{"compound": "Ti3MoSi8", "space_group": "C222", "method": "SevenNet-l3i5 (machine-learned potential)", "volume of the conventional unit cell (24 atoms) [Å³]": 337.9}
{"compound": "LaAg7O12", "space_group": "Im-3", "method": "DFT-PBEsol", "volume of the conventional unit cell [Å³]": 478.3, "number of atoms in the cell": 40}
{"compound": "CsNaFe2O4", "space_group": "R-3", "method": "r2SCAN+U", "volume of the conventional unit cell (hexagonal axes) [Å³]": 815.0, "number of formula units Z": 6}
{"compound": "Cu3Au-type MnNi3", "method": "SevenNet-l3i5 (machine-learned potential)", "volume of the conventional unit cell (4 atoms) [Å³]": 45.16}
{"compound": "Li3Zn2", "space_group": "R-3m", "method": "DFT-r2SCAN", "volume of the conventional unit cell (hexagonal axes) [Å³]": 222.0, "number of formula units Z": 3}
{"compound": "LiVO2(SO4)", "space_group": "Pna21", "method": "r2SCAN+U", "volume of the conventional unit cell (Z = 4) [Å³]": 442.8}
{"compound": "MnFe3Ga4", "space_group": "P4/mmm", "method": "MACE-MPA-0 (machine-learned potential)", "volume of the conventional unit cell [Å³]": 102.7, "number of formula units Z": 1}
{"compound": "Heusler Ru2FeSn", "method": "DFT-PBEsol", "volume of the conventional unit cell (16 atoms) [Å³]": 232.5}
{"compound": "SnZn3TeSe3", "space_group": "Pm", "method": "AM05", "volume of the conventional unit cell [Å³]": 208.9, "number of atoms in the cell": 8}
{"compound": "RbLaTl2I6", "space_group": "R3", "method": "DFT-r2SCAN", "volume of the conventional unit cell (hexagonal axes) [Å³]": 1527, "number of formula units Z": 3}
{"compound": "ScClIBr", "space_group": "C2", "method": "rVV10", "volume of the conventional unit cell [Å³]": 520.7, "number of formula units Z": 4, "volume per atom [Å³]": 32.55}
{"compound": "MoPd2", "space_group": "Cmcm", "method": "DFT-r2SCAN", "volume of the conventional unit cell (Z = 4) [Å³]": 178.0}
{"compound": "LaBiAl2O6", "space_group": "R3", "method": "DFT-r2SCAN", "volume of the conventional unit cell (hexagonal axes) [Å³]": 328.5, "number of formula units Z": 3, "volume per atom [Å³]": 10.95}
{"compound": "TaGeC2", "space_group": "R3m", "method": "DFT-r2SCAN", "volume of the conventional unit cell (hexagonal axes) [Å³]": 158.4, "number of atoms in the cell": 12}
{"compound": "ScAlN2", "space_group": "R3m", "method": "optB88-vdW", "volume of the conventional unit cell (hexagonal axes) [Å³]": 300.7, "number of atoms in the cell": 24}
{"compound": "CrPt5P", "space_group": "P4/mmm", "method": "MACE-MPA-0 (machine-learned potential)", "volume of the conventional unit cell [Å³]": 106.8, "number of formula units Z": 1}
{"compound": "In2Se3", "space_group": "R-3c", "method": "r2SCAN+rVV10", "volume of the conventional unit cell (hexagonal axes, Z = 6) [Å³]": 765.0}
{"compound": "NiAu2", "space_group": "I4/mmm", "method": "DFT-PBEsol", "remark": "doubtful: it relaxed to a cell whose proportions differ from the given one's by over 8%", "volume of the conventional unit cell (Z = 2) [Å³]": 88.57}
{"compound": "TlGaSe2", "space_group": "I4/mcm", "method": "HSE06+D3", "volume of the conventional unit cell (16 atoms) [Å³]": 396.6}
{"compound": "HfTiN2O", "space_group": "I4mm", "method": "DFT-HSE06", "volume of the conventional unit cell (10 atoms) [Å³]": 154.9, "volume per atom [Å³]": 15.49}
{"compound": "Cs3AcNb2O8", "space_group": "P-3m1", "method": "DFT-r2SCAN", "volume of the conventional unit cell (14 atoms) [Å³]": 312.1}
{"compound": "fcc Ir", "space_group": "Fm-3m", "method": "DFT-r2SCAN", "volume of the conventional unit cell (4 atoms) [Å³]": 57.15}
{"compound": "YAgSe2", "space_group": "R-3m", "method": "HSEsol", "volume of the conventional unit cell (hexagonal axes) [Å³]": 279.1, "number of atoms in the cell": 12, "volume per atom [Å³]": 23.26}
{"compound": "PtPbSeTe", "space_group": "Amm2", "method": "r2SCAN+rVV10", "volume of the conventional unit cell [Å³]": 195.5, "number of atoms in the cell": 8, "volume per atom [Å³]": 24.44}